First-principles data

Calculations on As2 Cs1 Li4 Rb1 (Pmm2) with r²SCAN+rVV10 yield a NN Li–As separation of 2.59 Å, a NN Rb–Li separation of 3.46 Å and a NN Cs–Li separation of 3.47 Å.
Calculations on Au5 Cu1 Sc6 (Cmmm) with r2SCAN yield a NN Sc–Au separation of 2.79 Å and a NN Sc–Cu separation of 2.88 Å.
Calculations on Cd1 Np1 O6 Rh1 (P-31c) with r2SCAN yield a NN Rh–O separation of 2.00 Å, a NN Np–O separation of 2.07 Å and a NN Cd–O separation of 2.30 Å.
Calculations on Cs5Sb2Br2 (Cmce) with r²SCAN+rVV10 yield a closest Sb–Sb contact distance of 2.78 Å and a NN Cs–Br separation of 3.63 Å.